Simulation summary

Within r²SCAN+rVV10 with HSE06 band edges, MgF2(110) deposited on InGaO3(0001) is found to have a valence band offset Ev(film) − Ev(substrate) of -2.16 eV and a conduction band offset Ec(film) − Ec(substrate) of 4.18 eV.

Within HSE06, the Zn 2p3/2 XPS peak of α-zinc diphosphide in #96 is found to have a binding energy relative to the valence band maximum of 1018.16 eV.

Pb3MgSe4 in #123 was studied in HISS, where its computed lowest direct bandgap equals 0.798 eV and its harmonic average of the effective mass of holes over crystal directions equals 0.117 mₑ.

Within optPBE-vdW, sodium bismuth titanate in #12 is found to have a volume of 16 A^3/atom.

CsGdMo2O8 in #13 was studied in r²SCAN and HSE06, where its wavenumber of the most intense infrared band equals 762 1/cm, its IR intensity of the most intense mode equals 2412 km/mol, its ΣI_IR equals 8528 km/mol and its maximum polar LO phonon wavenumber equals 966 1/cm.

LaAsTe(101) deposited on Ba2CaWO6(110) was studied in r²SCAN+rVV10 with HSE06 band edges, where its valence band offset Ev(film) − Ev(substrate) equals 3.72 eV and its conduction band offset Ec(film) − Ec(substrate) equals -0.0712 eV.

SrCdCu4O6 in #25 (+2.4% biaxial strain in the (001) plane) was studied in MACE-MPA-0 (machine-learned potential), where its lowest zone-centre optic mode frequency (negative when imaginary) equals 48.73 1/cm.

LaAlSe2 in #6 was studied in r²SCAN, where its elastic modulus c46 equals 0.3 GPa.

CdTlAsSe in #160 was studied in PET-OMat-S (machine-learned potential), where its arithmetic mean of the Voigt and Reuss shear moduli equals 16.30 GPa, its VRH-averaged elastic modulus E equals 43.04 GPa, its stiffness matrix element C11 equals 67.49 GPa, its stiffness matrix element C12 equals 29.61 GPa, its stiffness matrix element C13 equals 23.55 GPa and its stiffness matrix element C33 equals 70.15 GPa.

AgBiF4 in #123 was studied in LDA, where its formation energy per atom equals -2.1 eV atom⁻¹.

Within r²SCAN, the (001) facet of La3Y13O24 in #5 (terminated by La3YO6 over YO2, from the bulk band edges) is found to have a surface EA of 0.0 eV.

Zn on the N site (Zn(N)) in Zn2TaN3 in #36 (site 4a at 0 0.35 0.86, in equilibrium with the phases into which the crystal would decompose) was studied in r²SCAN with HSE06 band edges (remark: further charges may be stable), where its formation energy for EF in the middle of the band gap equals 5.04 eV.

Within r²SCANh, MgBeTi2V2O8 in #20 is found to have a volume of 10 A^3/atom.

Pr3Os in Pnma was studied in r²SCAN, where its bulk modulus B0 equals 49 GPa.

Within r²SCAN+rVV10 with HSE06 band edges, Fd-3m YPt2(100) on P42/mbc PdSe(001) (remark: this method failed a lab check: a barrier's change between two metals on one substrate) is found to have an n-type SBH of 0.10 eV and a p-type SBH of 0.81 eV.

Y2ScAu3 in #123 was studied in r²SCAN, where its width of the energy range where the principal components of Re ε differ in sign equals 0.00 eV and its ⟨ε2^inter⟩ (800–2500 nm) equals 28.

Bi2GeO5 in #8 was studied in r²SCAN, where its effective hole mass parallel to b equals 1.9 mₑ, its hole effective mass mh* at 7° from [100] equals 2.4 mₑ and its hole mass 7° off the ab-plane normal equals 7.0 mₑ.

Within HSE06, LiSmCu2P2 in #164 is found to have a Seebeck coefficient S (undoped, DOS scattering, 300 K) of -8 μV K⁻¹, a Seebeck coefficient S (undoped, DOS scattering, 600 K) of -13 μV K⁻¹ and a Seebeck coefficient S (undoped, DOS scattering, 900 K) of -14 μV K⁻¹.

Within r²SCAN, cesium fluorosulfate in #14 is found to have a root mean square displacement (RMSD) of O along the crystallographic a axis at 298 K of 0.205 Å, a √⟨u_b²⟩ of O at 298 K of 0.210 Å, an rms displacement of O along c at 298 K of 0.212 Å, a root mean square displacement (RMSD) of F along the crystallographic a axis at 298 K of 0.247 Å, a √⟨u_b²⟩ of F at 298 K of 0.223 Å and an rms displacement of F along c at 298 K of 0.280 Å.

BaSrPdO4 in #107 was studied in r²SCAN, where its reflectance at 450 nm equals 20 %, its reflectance at 550 nm equals 14 %, its reflectance at 633 nm equals 32 % and its reflectance at 650 nm equals 34 %.

C8H26Al2N4 in P-1 (at 3 GPa) was studied in rVV10, where its electron effective mass m* equals 1.25 mₑ.

Within r²SCAN, La2YCoIn in #123 is found to have a C_abs/V of a small sphere in water (400–700 nm) of 17 μm²/μm³ and a C_abs/V of a small sphere in water (700–1350 nm) of 7.1 μm²/μm³.

Within r²SCAN, beta-magnesium orthosilicate is found to have an elastic modulus c11 of 371 GPa, an elastic modulus c12 of 72.0 GPa, an elastic modulus c13 of 98.9 GPa, an elastic modulus c22 of 371 GPa, an elastic modulus c23 of 101 GPa and an elastic modulus c33 of 272 GPa.

V2MoCr in R-3m was studied in r²SCAN, where its total magnetic moment per atom equals 0.0 Bohr magnetons per atom.